Formula; Space group; Case; Functional; Remark; Result; experiment
intermetallic Pd₄PtCu₃; Pmma, #51; -; DFT-r2SCAN; -; DOS at the Fermi level (SOC included) 0.65 per eV per atom; -
iron cobalt aluminum germanide FeCoAlGe; P4mm, #99; -; r2SCAN+SOC; -; "mL(Fe) with spins along the c direction 0.002 μB; mL(Co) with spins along the c direction 0.019 μB; orbital moment μL of Fe for spins parallel to the a axis 0.008 μB"; -
lutetium gold antimonide Lu₃Au₃Sb₄; I-43d, #220; temperature: 300, bands: hse06, doping: 19; r2SCAN's bands fitted to HSE06's (with spin-orbit coupling); -; band gap (+) or band overlap (−) of the band structure used, in HSE06 with SOC 0.90 eV; -
iron aluminum boride FeAl₂B₂; P4/mbm, #127; -; DFT-r2SCAN; the magnetic order is undecided; "largest atomic magnetic moment 0.72 μB; magnetization 0.00 T; abs(P(EF)) 0.00 %; E(lowest non-FM order) − E(FM) -3 meV per magnetic atom"; -
intermetallic La₂Ni₃InSn₄; P-4m2, #115; -; DFT-r2SCAN; -; ΔHf -0.5 eV atom⁻¹; -
coronene (C₂₄H₁₂); -; at a pressure of 2 GPa; HSE06+D3(BJ); -; minimum optical phonon frequency ω_min at the Γ point (imaginary modes negative) 49.73 cm^-1; -
cubic Si(100) with a trigonal SnSe₂(0001) overlayer, fit 3; -; -; r2SCAN+rVV10 with HSE06 band edges; -; "ΔEv (film relative to the substrate) -0.130 eV; ΔEc (film relative to the substrate) 0.0227 eV"; -
lanthanum magnesium silicide LaMgSi; C2/m, #12; -; DFT-r2SCAN; -; "La 5d electron count per atom (filled states) 2.4; mean energy of the filled lanthanum 5d states measured from the Fermi level -1.72 eV; La 4f electron count per atom (filled states) 0.1; mean energy of the filled lanthanum 4f states measured from the Fermi level -1.49 eV; Si 3p electron count per atom (filled states) 3.3; mean energy of the filled silicon 3p states measured from the Fermi level -2.26 eV"; -
Sc8CN3; R-3m; -; r2SCAN+rVV10; -; "elongation of the Wulff shape 1; flatness of the Wulff polyhedron 1.145; Wulff-averaged surface energy 1.52 J m-2; 5 nm particle formation energy -1.044 eV atom⁻¹"; -
monoclinic In₂Ge₂O₇; -; Li substitutional on Ge (Li_Ge), 1 out of 6; MS-B86bl; doubtful; calculated largest gap near EF 1.067 eV; undoped In2Ge2O7 (C2/m): band gap = 4.43 eV
intermetallic ScMgZrZn; P4mm, #99; -; DFT-r2SCAN; -; ΔHf -0.2 eV atom⁻¹; -
barium bismuth oxide BaBi₂O₄; C2/m, #12; Cl substitutional on O (Cl_O), most favourable growth environment for this defect, position 4i, (x, y, z) = (0.34, 0, 0.58); r2SCAN+rVV10 with HSE06 band edges; further charges may be stable; formation energy ΔEf with the Fermi level at the center of the bandgap 0.97 eV; -
intermetallic ZrCu₂; P6/mmm, #191; -; DFT-r2SCAN; -; ΔHf -0.2 eV atom⁻¹; -
Li3Sr3Ni4N4; Immm; (101) surface, ending in Li over Sr and, on the other side, ending in Sr over Ni2N2; DFT-r2SCAN; -; "mean surface excess energy per unit area 0.85 J m-2; half the trace of the mean surface stress tensor (tensile positive) 0.9 N/m"; -
calcium titanium tantalum oxide Ca₂TiTaO₆; C2/m, #12; -; r2SCAN+U; -; "G 78.0 GPa; Young's modulus of elasticity 204 GPa; Poisson ratio (ν) 0.31; ρ_calc 5.62 g/cc; hydrostatic bulk modulus 174 GPa; universal anisotropic index 0.71"; -
fcc Au(111)/orthorhombic LaYO₃(110) stack, fit 3; -; -; r2SCAN+rVV10; this method failed a lab check: work of separation; interface separation energy 0.911 J m-2; -
silver cadmium gallium telluride AgCdGaTe₃; Cm, #8; -; r2SCAN+rVV10; -; "G 15.0 GPa; Young's modulus of elasticity 40.6 GPa; Poisson ratio (ν) 0.35; ρ_calc 5.88 g/cc; hydrostatic bulk modulus 46.0 GPa; universal anisotropic index 0.99"; -
B₂NP; P3m1, #156; -; DFT-HSE06; -; ΔHf -0.3 eV atom⁻¹; -
alpha-quartz SiO₂; -; Mg–Cu defect pair (Mg_Si–Cuᵢ); PBE0; "Mg_Si–Cu_i(+1) can rearrange into a lower defect; Mg_Si–Cu_i can rearrange into a lower defect; the host may rearrange around Mg_Si(0)"; complex binding energy for Mg_Si[0] + Cuᵢ[+] ⇌ (Mg_Si-Cuᵢ)[+] (energy cost of separating the pair) 2.93 eV; -
scandium ruthenium aluminum germanide Sc₃RuAl₃Ge₂; P-62m, #189; -; DFT-r2SCAN; -; "G 80.9 GPa; Young's modulus of elasticity 195 GPa; Poisson ratio (ν) 0.21; ρ_calc 4.90 g/cc; hydrostatic bulk modulus 111 GPa; universal anisotropic index 0.18"; -
HfRh2Ag; P4/mmm; -; DFT-r2SCAN; -; "Hf 5d electron count per atom (filled states) 2.8; mean energy of the filled hafnium 5d states measured from the Fermi level -2.77 eV; Rh 4d electron count per atom (filled states) 8.4; mean energy of the filled rhodium 4d states measured from the Fermi level -2.08 eV; Ag 4d electron count per atom (filled states) 9.7; mean energy of the filled silver 4d states measured from the Fermi level -5.01 eV"; -
Y3ScO; Pm-3m; neutral Y vacancy, 35-atom cell, from the pure elements; DFT-HSE06; doubtful: it includes the strain energy of another functional's geometry; E_form 1.8 eV; -
intermetallic Mg₃MnPd₆; P2₁/m, #11; -; DFT-r2SCAN; -; "Mn-3d N(EF) per eV per Mn atom 0.14; Pd-4d N(EF) per eV per Pd atom 0.17"; -
Li₂PdP₂O₇; Imma, #74; at 300 kelvin; DFT-r2SCAN; -; "phonon thermal conductivity 5.1 W/(m·K); lattice thermal conductivity κl in the absence of isotopic disorder 5.2 W/(m·K); κph with boundary scattering for 100 nm grains 3.6 W/(m·K); lattice thermal diffusivity 2.4 mm²/s; constant-volume volumetric heat capacity ρc_v 2.16 MJ/(m³ K); Cv-weighted anharmonic phonon linewidth as % of frequency 1.7"; -